Calculated properties

* IZO glass (In:Zn = 65:35): r²SCAN+rVV10 (remark: a learned potential made the glass; this method failed its lab check; its conductivities tend to be low) harmonic Allen-Feldman heat conductivity at 300 K 0.816 W/mK, thermal diffusivity at 300 K 0.317 mm²/s